Formula & Symmetry & Case & Theory & Remark & Result \\
\hline
(10$\bar{1}$0)-oriented Mg$_3$Ir$_2$RhIn$_3$ surface & P$\bar{6}$2m, hexagonal & 13.2 Å thick film & HSE06 & doubtful: the k-mesh, or the interpolation on it, may be too coarse & WF 4.08 eV \\
Mn2Ni9Ga & P4/mmm & - & r2SCAN + SOC & - & spin magnetisation 1.03 T \\